{"compound": "monoclinic As1 Ni1 P2 Si1", "space_group": "Cm, monoclinic", "method": "r²SCAN", "energy above hull [meV/atom]": 74, "cohesive energy [eV/atom]": 4.03, "states at Fermi level [per eV per atom]": 0.28, "unenhanced Sommerfeld coefficient [mJ/(mol K²)]": 3.35, "density [g/cm³]": 4.55}
{"compound": "monoclinic Al2 Ba3 Cu4", "space_group": "C2/m, monoclinic", "method": "r²SCAN", "energy above hull [meV/atom]": 44, "cohesive energy [eV/atom]": 3.36, "states at Fermi level [per eV per atom]": 0.62, "unenhanced Sommerfeld coefficient [mJ/(mol K²)]": 13.14, "density [g/cm³]": 5.09}
{"compound": "tetragonal Ti1 W3", "space_group": "P4/mmm, tetragonal", "method": "r²SCAN", "energy above hull [meV/atom]": 59, "cohesive energy [eV/atom]": 7.17, "states at Fermi level [per eV per atom]": 0.85, "unenhanced Sommerfeld coefficient [mJ/(mol K²)]": 8.00, "density [g/cm³]": 15.77, "formation energy with spin-orbit coupling [eV/atom]": -0.011}
{"compound": "Mg2Pd3In", "space_group": "P-3m1", "method": "r²SCAN", "energy above hull [meV/atom]": 1, "cohesive energy [eV/atom]": 3.73, "states at Fermi level [per eV per atom]": 0.34, "unenhanced Sommerfeld coefficient [mJ/(mol K²)]": 4.86, "density [g/cm³]": 8.19}
{"compound": "rhombohedral In1 La2 Rh3", "space_group": "R-3m, rhombohedral", "method": "r²SCAN", "energy above hull [meV/atom]": 36, "cohesive energy [eV/atom]": 5.17, "states at Fermi level [per eV per atom]": 0.41, "unenhanced Sommerfeld coefficient [mJ/(mol K²)]": 5.88, "density [g/cm³]": 9.47}
{"compound": "monoclinic Ag1 Ca1 Se4 Sn2", "space_group": "P2/m, monoclinic", "method": "r2SCAN+rVV10", "energy above hull [meV/atom]": 72, "cohesive energy [eV/atom]": 3.70, "states at Fermi level [per eV per atom]": 0.22, "unenhanced Sommerfeld coefficient [mJ/(mol K²)]": 4.24, "density [g/cm³]": 5.87, "formation energy with spin-orbit coupling [eV/atom]": -0.803}
{"compound": "trigonal Al1 Ba3 Fe2 O9", "space_group": "P-3m1, trigonal", "method": "r2SCAN+U", "energy above hull [meV/atom]": 118, "states at Fermi level [per eV per atom]": 0.40, "unenhanced Sommerfeld coefficient [mJ/(mol K²)]": 14.2, "density [g/cm³]": 6.24}
{"compound": "tetragonal Hf1 La2 Pd9", "space_group": "P4/mmm, tetragonal", "method": "r²SCAN", "energy above hull [meV/atom]": 6, "cohesive energy [eV/atom]": 5.10, "states at Fermi level [per eV per atom]": 0.22, "unenhanced Sommerfeld coefficient [mJ/(mol K²)]": 6.2, "density [g/cm³]": 11.13, "formation energy with spin-orbit coupling [eV/atom]": -0.831}
{"compound": "Ag2CuGeSe4", "space_group": "I-4", "method": "r²SCAN", "energy above hull [meV/atom]": 19, "cohesive energy [eV/atom]": 3.19, "states at Fermi level [per eV per atom]": 0.79, "unenhanced Sommerfeld coefficient [mJ/(mol K²)]": 14.88, "density [g/cm³]": 5.78}
{"compound": "CaFe4As12", "space_group": "Im-3", "method": "r²SCAN", "energy above hull [meV/atom]": 3, "cohesive energy [eV/atom]": 3.50, "states at Fermi level [per eV per atom]": 0.34, "unenhanced Sommerfeld coefficient [mJ/(mol K²)]": 13.4, "density [g/cm³]": 6.72}
{"compound": "monoclinic Al2 Au2 Ba1", "space_group": "C2/c, monoclinic", "method": "r²SCAN", "energy above hull [meV/atom]": 0.0, "cohesive energy [eV/atom]": 3.90, "states at Fermi level [per eV per atom]": 0.36, "unenhanced Sommerfeld coefficient [mJ/(mol K²)]": 4.20, "density [g/cm³]": 7.83, "formation energy with spin-orbit coupling [eV/atom]": -0.717}
{"compound": "orthorhombic F11 Np2 Sn1", "space_group": "Ibam, orthorhombic", "method": "r2SCAN+U", "energy above hull [meV/atom]": 119, "states at Fermi level [per eV per atom]": 0.44, "unenhanced Sommerfeld coefficient [mJ/(mol K²)]": 14.7, "density [g/cm³]": 5.90, "states at Fermi level with spin-orbit coupling [per eV per atom]": 0.45}
{"compound": "Fe15Si", "space_group": "Pm-3m", "method": "r²SCAN", "energy above hull [meV/atom]": 0.0, "cohesive energy [eV/atom]": 4.73, "states at Fermi level [per eV per atom]": 0.51, "unenhanced Sommerfeld coefficient [mJ/(mol K²)]": 19.2, "density [g/cm³]": 7.72}
{"compound": "trigonal C2 Ga2 Mo3 Ti1", "space_group": "P3m1, trigonal", "method": "r²SCAN", "energy above hull [meV/atom]": 69, "cohesive energy [eV/atom]": 5.66, "states at Fermi level [per eV per atom]": 0.42, "unenhanced Sommerfeld coefficient [mJ/(mol K²)]": 8.00, "density [g/cm³]": 7.83}
{"compound": "monoclinic Nb5 V1", "space_group": "C2/m, monoclinic", "method": "r²SCAN", "energy above hull [meV/atom]": 37, "cohesive energy [eV/atom]": 6.12, "states at Fermi level [per eV per atom]": 1.18, "unenhanced Sommerfeld coefficient [mJ/(mol K²)]": 16.68, "density [g/cm³]": 8.17}
{"compound": "orthorhombic Ba1 Ga3 Pt2", "space_group": "Cmcm, orthorhombic", "method": "r²SCAN", "energy above hull [meV/atom]": 34, "cohesive energy [eV/atom]": 4.44, "states at Fermi level [per eV per atom]": 0.37, "unenhanced Sommerfeld coefficient [mJ/(mol K²)]": 5.22, "density [g/cm³]": 10.21, "formation energy with spin-orbit coupling [eV/atom]": -0.775}
{"compound": "tetragonal Al3 La2 Zn5", "space_group": "P-4m2, tetragonal", "method": "r²SCAN", "energy above hull [meV/atom]": 48, "cohesive energy [eV/atom]": 3.03, "states at Fermi level [per eV per atom]": 0.40, "unenhanced Sommerfeld coefficient [mJ/(mol K²)]": 9.4, "density [g/cm³]": 5.72}
{"compound": "cubic In1 Si23", "space_group": "Pm-3n, cubic", "method": "r²SCAN", "energy above hull [meV/atom]": 118, "cohesive energy [eV/atom]": 4.46, "states at Fermi level [per eV per atom]": 0.19, "unenhanced Sommerfeld coefficient [mJ/(mol K²)]": 10.8, "density [g/cm³]": 2.37}
{"compound": "monoclinic Cr5 Mn1", "space_group": "C2/m, monoclinic", "method": "r²SCAN", "energy above hull [meV/atom]": 26, "cohesive energy [eV/atom]": 3.42, "states at Fermi level [per eV per atom]": 0.55, "unenhanced Sommerfeld coefficient [mJ/(mol K²)]": 7.68, "density [g/cm³]": 6.55}
{"compound": "orthorhombic Cr4 Fe3 Mn1 Zr4", "space_group": "Amm2, orthorhombic", "method": "r²SCAN", "energy above hull [meV/atom]": 110, "cohesive energy [eV/atom]": 4.48, "states at Fermi level [per eV per atom]": 0.66, "unenhanced Sommerfeld coefficient [mJ/(mol K²)]": 18.6, "density [g/cm³]": 6.97}
{"compound": "tetragonal Rh6 Sb1 W1", "space_group": "P4/mmm, tetragonal", "method": "r²SCAN", "energy above hull [meV/atom]": 0.0, "cohesive energy [eV/atom]": 5.70, "states at Fermi level [per eV per atom]": 0.44, "unenhanced Sommerfeld coefficient [mJ/(mol K²)]": 8.40, "density [g/cm³]": 13.11, "formation energy with spin-orbit coupling [eV/atom]": -0.294}
{"compound": "Sr4Ag", "space_group": "I4/m", "method": "r²SCAN", "energy above hull [meV/atom]": 47, "cohesive energy [eV/atom]": 2.08, "states at Fermi level [per eV per atom]": 0.93, "unenhanced Sommerfeld coefficient [mJ/(mol K²)]": 10.95, "density [g/cm³]": 3.38}
{"compound": "orthorhombic Co1 Mn2 Ru1", "space_group": "Imm2, orthorhombic", "method": "r²SCAN", "energy above hull [meV/atom]": 65, "cohesive energy [eV/atom]": 4.48, "states at Fermi level [per eV per atom]": 0.44, "unenhanced Sommerfeld coefficient [mJ/(mol K²)]": 4.12, "density [g/cm³]": 8.62}
{"compound": "tetragonal Mg1 Ta1 Ti2", "space_group": "P4/mmm, tetragonal", "method": "r²SCAN", "energy above hull [meV/atom]": 116, "cohesive energy [eV/atom]": 4.65, "states at Fermi level [per eV per atom]": 1.06, "unenhanced Sommerfeld coefficient [mJ/(mol K²)]": 10.04, "density [g/cm³]": 6.68, "formation energy with spin-orbit coupling [eV/atom]": 0.110}